Simulation summary

BaPdBr6 (R-3) by r²SCAN → total magnetic moment 0.00 μB per formula unit
RhCo3 (Cmmm) by WC (remark: another spin order may be lower) → total magnetic moment per formula unit 5.65 μB
triclinic CsV2MoO8 (cesium vanadium molybdenum oxide) (P-1) by r2SCAN+U → magnetic moment 0.00 μB per formula unit
trigonal Rb3NaCr2O8 (rubidium sodium chromium oxide) (P-3m1) by r²SCAN → net magnetic moment 0.00 μB/formula unit
orthorhombic IrMoO4 (iridium molybdenum oxide) (Cmmm) by r2SCAN+U → total spin moment 1.06 μB/formula unit
Ca2RuGe2 (C2/m) by r2SCANh → total magnetic moment per formula unit 0.00 μB
CeRu4B4 (P42/n) by r²SCAN → magnetic moment 0.00 μB/formula unit
tetragonal Na2CaGdF8 (sodium calcium gadolinium fluoride) (I-4m2) by r²SCAN → net magnetic moment 6.0 μB/formula unit
orthorhombic EuSbO2I (Cmcm) by r²SCAN → total spin moment 7.0 μB/formula unit
orthorhombic Ta3BeB3 (tantalum beryllium boride) (Imm2) by r²SCAN → magnetic moment 0.00 μB per formula unit
WMoO6 (P21/c) by r²SCAN → total magnetic moment per formula unit 0.00 μB
monoclinic intermetallic MnFe3 (P2/m) by LDA (VWN) (remark: another spin order may be lower) → total spin moment per formula unit 6.79 μB